Simulation summary

| Compound | Symmetry | Functional | Peak figure of merit with electrons at 900 K for the lattice scaled from 300 K |
|---|---|---|---|
| ordered Mg0.25Zn0.75Se | I-42m, no. 121 | derived from AMSET without the carriers' screening of phonons (r2SCAN's bands fitted to HSE06's, with spin-orbit coupling), and from the phonons' Boltzmann equation (r2SCAN+rVV10) | 0.111 |